Simulation summary

crystal	space group	functional	result
PbMgSSe	R3m, no. 160	revPBE	unit cell volume (hexagonal axes) 292.7 Å³; number of formula units Z 3
Y$_3$LaO$_6$	Cm, no. 8	r2SCAN+rVV10	unit cell volume 282.7 Å³; number of formula units Z 2
IrMg$_2$Ca	Cmcm, no. 63	vdW-DF2	unit cell volume 368.9 Å³; number of formula units Z 4; volume per atom 23.06 Å³
Al$_4$Rh$_4$Ir$_4$CdZn$_3$	P-43m, no. 215	SOGGA	unit cell volume 216.6 Å³; number of formula units Z 1
InCs$_3$H$_6$	C2/m, no. 12	DFT-r2SCAN	unit cell volume 882.0 Å³; number of formula units Z 4
In$_2$Pt$_4$YLa	P-6m2, no. 187	DFT-r2SCAN	unit cell volume 168.9 Å³; number of formula units Z 1
ordered Ti$_2$Al$_{0.5}$Ga$_{0.5}$	Cmmm, no. 65	DFT (LDA)	unit cell volume (12 atoms) 186.7 Å³; volume per atom 15.56 Å³
Sc$_2$S	P4/nmm, no. 129	DFT-r2SCAN	unit cell volume 123.7 Å³; number of atoms in the cell 6
Zn$_3$Zr$_2$	P4/mbm, no. 127	MACE-MPA-0 (machine-learned potential)	unit cell volume 181.6 Å³; number of formula units Z 2
Sc3SnO	Pm-3m	DFT-r2SCAN	unit cell volume (5 atoms) 87.15 Å³
beta-MoGe2	I4/mmm	DFT (LDA)	unit cell volume (Z = 2) 87.23 Å³
La3Zn2	I4/mmm	r2SCAN+SOC	unit cell volume (Z = 2) 287.4 Å³
CuZr$_3$As	Cmcm, no. 63	DFT-PBEsol	unit cell volume (Z = 4) 395.1 Å³
GaReZn$_4$	F-43m, no. 216	DFT-PBEsol	unit cell volume (Z = 4) 331.2 Å³
InGa2NAs2	Imm2	PET-MAD-S 1.6 (machine-learned potential)	unit cell volume 240.7 Å³; number of atoms in the cell 12; volume per atom 20.06 Å³
SnRhNb	F-43m, no. 216	r2SCANh	unit cell volume 232.2 Å³; number of formula units Z 4; volume per atom 19.35 Å³
BaTl2	P63/mmc	PET-OMAD-S (machine-learned potential)	unit cell volume (6 atoms) 199.8 Å³; volume per atom 33.30 Å³
GaNaFr$_2$F$_6$	Fm-3m, no. 225	r2SCAN+D4+SOC	unit cell volume 681.3 Å³; number of atoms in the cell 40
RhY$_2$Mg	P4/mmm, no. 123	DFT-HSE06	unit cell volume 95.02 Å³; number of formula units Z 1; volume per atom 23.75 Å³
HgMgS$_2$	P-4m2, no. 115	PET-OMat-S (machine-learned potential)	unit cell volume 99.66 Å³; number of formula units Z 1; volume per atom 24.91 Å³
NpCa$_3$Si$_4$	Pmm2, no. 25	DFT-r2SCAN	unit cell volume (Z = 1) 187.1 Å³
ZrTaN$_2$	Pmc2$_1$, no. 26	OFR2	unit cell volume 109.6 Å³; number of formula units Z 2
Ni$_9$YLa$_2$	R-3m, no. 166	SevenNet-0 (machine-learned potential)	unit cell volume (hexagonal axes) 540.3 Å³; number of formula units Z 3
Ga$_4$Au$_4$Cs	I4/m, no. 87	DFT-r2SCAN	unit cell volume 397.3 Å³; number of atoms in the cell 18
(H$_3$O)Cl$_3$·H$_2$O	Cm, no. 8	DFT-r2SCAN	unit cell volume (20 atoms) 289.8 Å³
BiAuNa$_2$	Cmcm, no. 63	SevenNet-0 (machine-learned potential)	unit cell volume (16 atoms) 441.2 Å³; volume per atom 27.58 Å³
GaNi$_2$Tb$_6$	Immm, no. 71	DFT-r2SCAN	unit cell volume (36 atoms) 883.8 Å³; volume per atom 24.55 Å³
ZnMg$_2$O$_3$	P2$_1$/m, no. 11	rigid-ion Morse (force field)	unit cell volume 112.4 Å³; number of atoms in the cell 12
Fe$_2$OBr$_2$	Fddd, no. 70	r2SCAN+U	unit cell volume (40 atoms) 752.4 Å³; volume per atom 18.81 Å³
SnCe	I4$_1$/amd, no. 141	DFT-PBEsol	unit cell volume (Z = 4) 210.7 Å³; volume per atom 26.34 Å³
Ca$_3$Sb$_2$Te$_2$S$_4$	R-3m, no. 166	r2SCAN+rVV10	unit cell volume (hexagonal axes, 33 atoms) 866.2 Å³
Rh4SbTe7	R3	optB86b-vdW	unit cell volume (hexagonal axes, 36 atoms) 816.8 Å³; volume per atom 22.69 Å³